Computed values

When tetragonal MoTiCN in P4/mmm is calculated with PBEsol, the lowest q = 0 optical phonon frequency ν_opt (minus sign if imaginary) is 188.6 cm^-1.
When tetragonal Pt5TiMg4 in P4/mmm is calculated with PET-OMAD-S (machine-learned potential), the lowest q = 0 optical phonon frequency ν_opt (minus sign if imaginary) is 43.63 cm^-1.
We ran SevenNet-l3i5 (machine-learned potential) on rhombohedral Mo4WNb2 in R3m and found that its lowest q = 0 optical phonon frequency ν_opt (minus sign if imaginary) is 106.4 cm^-1.
We ran HSE06 on tetragonal AlCdBa in I4/mmm and found that its lowest q = 0 optical phonon frequency ν_opt (minus sign if imaginary) is 68.21 cm^-1.
When H2As2ZrO6 in P-3m1 is calculated with LDA, the lowest q = 0 optical phonon frequency ν_opt (minus sign if imaginary) is -116.7 cm^-1.
We ran PET-MAD-S 1.6 (machine-learned potential) on tetragonal PdAlSrGe2 in I-4m2 and found that its lowest q = 0 optical phonon frequency ν_opt (minus sign if imaginary) is -45.19 cm^-1.
We ran PBEsol on rhombohedral Ga4CdP4Se in R3m (+0.5% [0001] uniaxial strain) and found that its lowest q = 0 optical phonon frequency ν_opt (minus sign if imaginary) is 35.79 cm^-1.
When tetragonal OsO4 in I-42m (2 GPa) is calculated with rVV10, the lowest q = 0 optical phonon frequency ν_opt (minus sign if imaginary) is 132.2 cm^-1.
When rhombohedral Li2RbSbBr6 in R-3 (under biaxial strain of +1.6% in the (0001) plane, other dimensions fixed) is calculated with vdW-DF-cx, the lowest q = 0 optical phonon frequency ν_opt (minus sign if imaginary) is 42.98 cm^-1.
When trigonal ordered MgS0.5Te0.5 in P3m1 is calculated with PBEsol, the lowest q = 0 optical phonon frequency ν_opt (minus sign if imaginary) is 22.68 cm^-1.
We ran r2SCAN on Zn2SSe in P-4m2 and found that its lowest q = 0 optical phonon frequency ν_opt (minus sign if imaginary) is 64.23 cm^-1.
When rhombohedral RbBrF2 in R-3m ((0001)-plane biaxial strain: -1.5%) is calculated with HISS, the lowest q = 0 optical phonon frequency ν_opt (minus sign if imaginary) is 74.31 cm^-1.
We ran r2SCAN on tetragonal InRuZr2 in P4/mmm and found that its lowest q = 0 optical phonon frequency ν_opt (minus sign if imaginary) is 76.04 cm^-1.
We ran SevenNet-0 (machine-learned potential) on tetragonal CdNaCsS2 in I-4m2 and found that its lowest q = 0 optical phonon frequency ν_opt (minus sign if imaginary) is 29.27 cm^-1.
We ran r2SCAN on rhombohedral TiLa2BaO6 in R3 and found that its lowest q = 0 optical phonon frequency ν_opt (minus sign if imaginary) is 80.48 cm^-1, its average ε∞ is 4.470, its zero-frequency electronic refractive index (directional average) is 2.114 and its birefringence Δn (ne − no) is -0.092.
We ran PET-OMAD-S (machine-learned potential) on trigonal NbZnF6 in P312 ((0001)-plane biaxial strain: +2.4%) and found that its lowest q = 0 optical phonon frequency ν_opt (minus sign if imaginary) is 114.2 cm^-1.